At the r²SCAN+U level, MnBiSrSbO6 (space group Pc) shows a hole eff. mass (12° from [10−1]) of 5.3 m_e, an effective hole mass parallel to b of 6.0 m_e and a hole eff. mass (24° from [101]) of 11 m_e.